Within Ziman's formula (on r²SCAN's electron-phonon coupling, with PBEsol's spin-orbit correction), Hf3AlO [Cmcm] is found to have a d ln ρ_e-ph/dT at T = 300 K (r2SCAN, SOC-corrected where applicable) of 0.377 % per K.